Calculated properties

With r2SCAN+rVV10, we obtain for monoclinic SnGe2As3 [C2/m] a stiffness coefficient c11 of 43.5 GPa, a stiffness coefficient c12 of 32.1 GPa, a stiffness coefficient c13 of 15.3 GPa, a stiffness coefficient c22 of 121 GPa, a stiffness coefficient c23 of 11.6 GPa and a stiffness coefficient c33 of 98.0 GPa.
Calculations on monoclinic Ag2LaO4 [C2/c] with DFT-r2SCAN yield a stiffness coefficient c46 of -5.2 GPa.